Computed values

crystal & space group & case & method & remark & result \\
\hline
rhombohedral CsScSe$_2$ & No. 166 & - & GGA-PBE & - & density 4.70 g/cm³; energy above competing phases -94 meV/atom; cohesive energy 4.09 eV/atom \\
orthorhombic SbTe$_5$Y$_2$ & No. 38 & wavelength: 800, thickness: 10 & PBEsol, for the best-conducting or the mean polarisation & above a zero of ε1 at 3.23 eV that is too damped to count & energy of the lowest plasmon for the best-conducting or the mean polarisation 16.40 eV \\
In5AlGa2P3Sb5 & Pm & - & r²SCAN & - & volume 29.1 Å³ per atom \\
rhombohedral As$_2$Bi$_2$O$_{12}$SnTi$_2$ & No. 146 & - & r²SCAN & - & computed band gap 2.84 eV \\
LuTaGe & I4/mmm & - & r²SCAN & - & magnetic moment 0.13 μB per atom \\
orthorhombic GeN$_2$Sn & No. 46 & - & MACE-MPA-0 (machine-learned potential) & - & volume 14.3 Å³ per atom \\
Ti2MoSn & Fm-3m & - & r²SCAN & - & volume 17.1 Å³ per atom \\
rhombohedral CMg$_2$N$_4$V$_3$ & No. 166 & - & r²SCAN & - & density 4.91 g/cm³; energy above competing phases 42 meV/atom; cohesive energy 5.47 eV/atom; states at Fermi level 0.31 per eV per atom \\
tetragonal BaCdHgMg$_2$ & No. 107 & - & r²SCAN & - & computed band gap 0.00 eV \\
tetragonal Al$_2$LiSc$_3$ & No. 129 & - & r²SCAN & - & largest atomic moment 0.12 μB; magnetisation 0.02 T; size of the spin polarisation at Fermi level 21 %; lead of parallel spins over the best other order 2 meV per magnetic atom \\
tetragonal GaN$_3$Sc$_2$ & No. 139 & - & PET-OMAD-S (machine-learned potential) & - & formation energy -1.41 eV per atom \\
rhombohedral InNaSe$_4$Zn$_2$ & No. 166 & - & derived from G0W0 with the Wannier-Mott model (from r2SCAN) & - & computed mismatch between the optical gap and 2.5 eV 0.27 eV \\